Computed values

1. Fm-3m Xe(111) on Fm-3m Mg2Si(111): r2SCAN+rVV10 with HSE06 band edges valence band step from Mg2Si to Xe -5.33 eV, conduction band step from Mg2Si to Xe 1.11 eV
2. C2/m Al2O3(100) on P63/mmc K3As(10-11): r2SCAN+rVV10 with HSE06 band edges valence band step from K3As to Al2O3 -4.12 eV, conduction band step from K3As to Al2O3 1.79 eV
3. pyrochlore La2Zr2O7(110) with an orthorhombic CaTiO3(100) overlayer: r2SCAN+rVV10 with HSE06 band edges valence band step from La2Zr2O7 to CaTiO3 -0.423 eV, conduction band step from La2Zr2O7 to CaTiO3 -2.04 eV
4. Fm-3m K2SiF6(111) on Pnma K2SO4(100): r2SCAN+rVV10 with HSE06 band edges valence band step from K2SO4 to K2SiF6 -3.25 eV, conduction band step from K2SO4 to K2SiF6 -0.627 eV
5. cubic AgBr(100) with a cubic KMnF3(100) overlayer: r2SCAN+rVV10 with HSE06 band edges valence band step from AgBr to KMnF3 -0.382 eV, conduction band step from AgBr to KMnF3 2.75 eV
6. I-42d ZnGeAs2(101) on I-42d ZnSnP2(101), fit 3: r2SCAN+rVV10 with dielectric-dependent hybrid r2SCAN band edges (remark: not checked against measurements) valence band step from ZnSnP2 to ZnGeAs2 0.45 eV, conduction band step from ZnSnP2 to ZnGeAs2 -0.35 eV
7. rhombohedral RbSmS2(10-14) with a X1-La2SiO5(010) overlayer: r2SCAN+rVV10 with HSE06 band edges (remark: 4f levels left out) valence band step from RbSmS2 to La2SiO5 -2.09 eV, conduction band step from RbSmS2 to La2SiO5 1.06 eV
8. α-BiNbO4(010) with a cubic K2SiF6(111) overlayer: r2SCAN+rVV10 with HSE06 band edges valence band step from BiNbO4 to K2SiF6 -3.36 eV, conduction band step from BiNbO4 to K2SiF6 2.70 eV
9. I-42d AgInS2(110) on I-42d MgSiAs2(110): r2SCAN+rVV10 (remark: not checked against measurements) valence band step from MgSiAs2 to AgInS2 -0.30 eV, conduction band step from MgSiAs2 to AgInS2 -0.96 eV
10. tetragonal Si3Ge(112) [diamond structure (110)] with a cubic CsBr(110) overlayer: r2SCAN+rVV10 with HSE06 band edges valence band step from Si3Ge to CsBr -2.63 eV, conduction band step from Si3Ge to CsBr 2.11 eV
11. rhombohedral YOF(0001) with a cubic Mg2Ge(111) overlayer: r2SCAN+rVV10 with HSE06 band edges valence band step from YOF to Mg2Ge 5.63 eV, conduction band step from YOF to Mg2Ge -0.604 eV
12. P42/nmc HfO2(100) on P-31m CaSb2O6(10-12): r2SCAN+rVV10 with HSE06 band edges valence band step from CaSb2O6 to HfO2 0.63 eV, conduction band step from CaSb2O6 to HfO2 2.13 eV
13. tetragonal BaMoO4(001) with a rock-salt LiF(100) overlayer: r2SCAN+rVV10 with HSE06 band edges valence band step from BaMoO4 to LiF -1.47 eV, conduction band step from BaMoO4 to LiF 4.85 eV
14. tetragonal ZnGeP2(110) with a tetragonal Ga2AsP(100) [zincblende (110)] overlayer: r2SCAN+rVV10 (remark: not checked against measurements) valence band step from ZnGeP2 to Ga2AsP 0.13 eV, conduction band step from ZnGeP2 to Ga2AsP 0.12 eV
15. orthorhombic NdRhO3(011) with a wurtzite-derived Mg2PN3(100) overlayer: r2SCAN+rVV10 with HSE06 band edges (remark: 4f levels left out) valence band step from NdRhO3 to Mg2PN3 -0.30 eV, conduction band step from NdRhO3 to Mg2PN3 2.58 eV
16. cubic ZnGa2O4(111) with a cuprite Cu2O(111) overlayer, lattice match 2: r2SCAN+rVV10 with HSE06 band edges valence band step from ZnGa2O4 to Cu2O 1.48 eV, conduction band step from ZnGa2O4 to Cu2O -0.987 eV